Computed values

K3P (P63/mmc, No. 194) / DD-RSH-CAM / calculated electronic band gap 1.2 eV
NbW (P3m1, No. 156) / GGA-PBE / calculated electronic band gap 0.0 eV
I2Sr (Pbcn, No. 60), temperature: 300 / r2SCAN+rVV10 / lattice contribution to the thermal conductivity at 300 K, maximized over direction (Boltzmann equation, r2SCAN functional) 0.41 W/(m·K) / lattice contribution to the thermal conductivity along the least conducting axis at 300 K, calculated by solving the BTE with the r²SCAN functional 0.39 W/(m·K) / κL anisotropy (max/min) at 300 K from the r²SCAN phonon BTE 1.04 / isotropic average of the lattice thermal conductivity tensor at 300 K without isotopic disorder (phonon Boltzmann equation, r2SCAN meta-GGA) 0.40 W/(m·K) / mean phonon Γ/ω (r2SCAN+vdW, 300 K) 6.2 % / coherence fraction κC/(κP + κC) at 300 K in vdW-corrected r2SCAN 32 %
CuFeMn2Pd6 (I-4m2, No. 119) / PBE, unrelaxed / mean altermagnetic band splitting calculated with PBE 0.048 eV / largest altermagnetic band splitting calculated with PBE 0.31 eV / current spin polarization P along the most favorable direction (DFT-PBE) 5 % / maximum site-resolved magnetic moment calculated with PBE 3.72 Bohr magnetons
Ba2InPd2 (Fdd2, No. 43), (111) surface plane, another termination / r²SCAN / γ_surf 0.6 J/m²
pyrite-type OsSe2, (001) surface plane, 11.9 Å thick film / r²SCAN / calculated Eg^dir 0.260 eV
Pd2Si2U (I4/mmm, No. 139) / r²SCAN / maximum local moment m_max 2.38 Bohr magnetons / magnetization 0.00 T / magnitude of the spin polarisation P at the Fermi energy 0.0 % / ferromagnetic stabilization energy relative to the lowest competing magnetic order -44 meV per magnetic atom [observed: ordered moment 2 μB (ThCr2Si2 type, for U)]
In2LiS2Sb (I-4m2, No. 119) / r²SCAN / formation enthalpy -0.8 eV/atom